crystal, space group, case, theory, remark, result
hexagonal GaTe, P63/mmc, electron carriers, HSE06+SOC, -, absolute Seebeck coefficient S(T = 900 K) at doping level N = 1e+18 cm⁻³ -490 μV/K; absolute Seebeck coefficient S(T = 900 K) at doping level N = 1e+19 cm⁻³ -374 μV/K; absolute Seebeck coefficient S(T = 900 K) at doping level N = 1e+20 cm⁻³ -187 μV/K; absolute Seebeck coefficient S(T = 900 K) at doping level N = 1e+21 cm⁻³ -67 μV/K
Be2Si2As3P, C2, electrons, r2SCAN+SOC, -, absolute Seebeck coefficient S(T = 900 K) at doping level N = 1e+18 cm⁻³ -632 μV/K; absolute Seebeck coefficient S(T = 900 K) at doping level N = 1e+19 cm⁻³ -439 μV/K; absolute Seebeck coefficient S(T = 900 K) at doping level N = 1e+20 cm⁻³ -252 μV/K; absolute Seebeck coefficient S(T = 900 K) at doping level N = 1e+21 cm⁻³ -106 μV/K
Ba2Sr(PO4)2, R-3m, electron carriers, HSE06+SOC, -, absolute Seebeck coefficient S(T = 900 K) at doping level N = 1e+18 cm⁻³ -749 μV/K; absolute Seebeck coefficient S(T = 900 K) at doping level N = 1e+19 cm⁻³ -551 μV/K; absolute Seebeck coefficient S(T = 900 K) at doping level N = 1e+20 cm⁻³ -354 μV/K; absolute Seebeck coefficient S(T = 900 K) at doping level N = 1e+21 cm⁻³ -170 μV/K
K2Mg(H2P2O7)2·2H2O, P-1, mobile holes (h⁺), HSE06+SOC, "The holes are so heavy that they may hop rather than move in bands, which the calculation assumes", absolute Seebeck coefficient S(T = 900 K) at doping level N = 1e+18 cm⁻³ 823 μV/K; absolute Seebeck coefficient S(T = 900 K) at doping level N = 1e+19 cm⁻³ 624 μV/K; absolute Seebeck coefficient S(T = 900 K) at doping level N = 1e+20 cm⁻³ 426 μV/K; absolute Seebeck coefficient S(T = 900 K) at doping level N = 1e+21 cm⁻³ 224 μV/K
GaNbO4, Pnc2, electron carriers, r2SCAN+SOC, -, absolute Seebeck coefficient S(T = 900 K) at doping level N = 1e+18 cm⁻³ -875 μV/K; absolute Seebeck coefficient S(T = 900 K) at doping level N = 1e+19 cm⁻³ -677 μV/K; absolute Seebeck coefficient S(T = 900 K) at doping level N = 1e+20 cm⁻³ -478 μV/K; absolute Seebeck coefficient S(T = 900 K) at doping level N = 1e+21 cm⁻³ -280 μV/K
C10H12CdN4O4, P-1, electron carriers, r2SCAN+SOC, -, absolute Seebeck coefficient S(T = 900 K) at doping level N = 1e+18 cm⁻³ -749 μV/K; absolute Seebeck coefficient S(T = 900 K) at doping level N = 1e+19 cm⁻³ -550 μV/K; absolute Seebeck coefficient S(T = 900 K) at doping level N = 1e+20 cm⁻³ -352 μV/K; absolute Seebeck coefficient S(T = 900 K) at doping level N = 1e+21 cm⁻³ -149 μV/K
SbAsS3, Pnma, electron carriers, HSE06+SOC, -, absolute Seebeck coefficient S(T = 900 K) at doping level N = 1e+18 cm⁻³ -682 μV/K; absolute Seebeck coefficient S(T = 900 K) at doping level N = 1e+19 cm⁻³ -484 μV/K; absolute Seebeck coefficient S(T = 900 K) at doping level N = 1e+20 cm⁻³ -292 μV/K; absolute Seebeck coefficient S(T = 900 K) at doping level N = 1e+21 cm⁻³ -125 μV/K
MgSn2O5, Cmcm, electron carriers, r2SCAN+SOC, -, absolute Seebeck coefficient S(T = 900 K) at doping level N = 1e+18 cm⁻³ -483 μV/K; absolute Seebeck coefficient S(T = 900 K) at doping level N = 1e+19 cm⁻³ -288 μV/K; absolute Seebeck coefficient S(T = 900 K) at doping level N = 1e+20 cm⁻³ -118 μV/K
Hg2GeSiP4, I-4, mobile holes (h⁺), HSE06+SOC, -, absolute Seebeck coefficient S(T = 900 K) at doping level N = 1e+18 cm⁻³ 670 μV/K; absolute Seebeck coefficient S(T = 900 K) at doping level N = 1e+19 cm⁻³ 473 μV/K; absolute Seebeck coefficient S(T = 900 K) at doping level N = 1e+20 cm⁻³ 286 μV/K; absolute Seebeck coefficient S(T = 900 K) at doping level N = 1e+21 cm⁻³ 134 μV/K
HfSe2, R-3m, electron carriers, r2SCAN+SOC, "The undoped crystal's own electrons and holes change the coefficient by 10 μV/K or more up to 10¹⁸ per cm³ at 600 K and up to 10¹⁹ at 900 K, and the second set's often at heavier doping and lower temperature too. Those values hang on the gap, and on giving electrons and holes the same relaxation time. r2SCAN usually makes a gap too narrow. HSE06 gives these bands a gap of 0.83 eV", absolute Seebeck coefficient S(T = 900 K) at doping level N = 1e+18 cm⁻³ -94 μV/K; absolute Seebeck coefficient S(T = 900 K) at doping level N = 1e+19 cm⁻³ -346 μV/K; absolute Seebeck coefficient S(T = 900 K) at doping level N = 1e+20 cm⁻³ -292 μV/K; absolute Seebeck coefficient S(T = 900 K) at doping level N = 1e+21 cm⁻³ -125 μV/K
OsSbSe, P21/c, electron carriers, HSE06+SOC, -, absolute Seebeck coefficient S(T = 900 K) at doping level N = 1e+18 cm⁻³ -819 μV/K; absolute Seebeck coefficient S(T = 900 K) at doping level N = 1e+19 cm⁻³ -622 μV/K; absolute Seebeck coefficient S(T = 900 K) at doping level N = 1e+20 cm⁻³ -424 μV/K; absolute Seebeck coefficient S(T = 900 K) at doping level N = 1e+21 cm⁻³ -226 μV/K
BaIr4S8, C2/m, electron carriers, r2SCAN+SOC, "The undoped crystal's own electrons and holes change the coefficient by 10 μV/K or more up to 10¹⁹ per cm³ at 900 K, and the second set's often at heavier doping and lower temperature too. Those values hang on the gap, and on giving electrons and holes the same relaxation time. r2SCAN usually makes a gap too narrow. HSE06 gives these bands a gap of 1.61 eV", absolute Seebeck coefficient S(T = 900 K) at doping level N = 1e+18 cm⁻³ -327 μV/K; absolute Seebeck coefficient S(T = 900 K) at doping level N = 1e+19 cm⁻³ -530 μV/K; absolute Seebeck coefficient S(T = 900 K) at doping level N = 1e+20 cm⁻³ -348 μV/K; absolute Seebeck coefficient S(T = 900 K) at doping level N = 1e+21 cm⁻³ -152 μV/K
weberite Sr2Sb2O7, -, electron carriers, r2SCAN+SOC, -, absolute Seebeck coefficient S(T = 900 K) at doping level N = 1e+18 cm⁻³ -498 μV/K; absolute Seebeck coefficient S(T = 900 K) at doping level N = 1e+19 cm⁻³ -302 μV/K; absolute Seebeck coefficient S(T = 900 K) at doping level N = 1e+20 cm⁻³ -129 μV/K
BaMgTe2O7, Ama2, mobile holes (h⁺), r2SCAN+SOC, -, absolute Seebeck coefficient S(T = 900 K) at doping level N = 1e+18 cm⁻³ 755 μV/K; absolute Seebeck coefficient S(T = 900 K) at doping level N = 1e+19 cm⁻³ 556 μV/K; absolute Seebeck coefficient S(T = 900 K) at doping level N = 1e+20 cm⁻³ 358 μV/K; absolute Seebeck coefficient S(T = 900 K) at doping level N = 1e+21 cm⁻³ 165 μV/K
Cu2HgGeSe2S2, C2, electron carriers, r2SCAN+SOC, "The undoped crystal's own electrons and holes change the coefficient by 10 μV/K or more up to 10¹⁸ per cm³ at 300 K, up to 10¹⁹ at 600 K and up to 10¹⁹ at 900 K, and the second set's often at heavier doping and lower temperature too. Those values hang on the gap, and on giving electrons and holes the same relaxation time. r2SCAN usually makes a gap too narrow. HSE06 gives these bands a gap of 0.74 eV", absolute Seebeck coefficient S(T = 900 K) at doping level N = 1e+18 cm⁻³ -73 μV/K; absolute Seebeck coefficient S(T = 900 K) at doping level N = 1e+19 cm⁻³ -103 μV/K; absolute Seebeck coefficient S(T = 900 K) at doping level N = 1e+20 cm⁻³ -122 μV/K
Hg3BeTe4, I-42m, electron carriers, r2SCAN+SOC, "The undoped crystal's own electrons and holes change the coefficient by 10 μV/K or more up to 10¹⁸ per cm³ at 600 K and up to 10¹⁸ at 900 K, and the second set's often at heavier doping and lower temperature too. Those values hang on the gap, and on giving electrons and holes the same relaxation time. r2SCAN usually makes a gap too narrow. HSE06 gives these bands a gap of 0.60 eV", absolute Seebeck coefficient S(T = 900 K) at doping level N = 1e+18 cm⁻³ -140 μV/K; absolute Seebeck coefficient S(T = 900 K) at doping level N = 1e+19 cm⁻³ -130 μV/K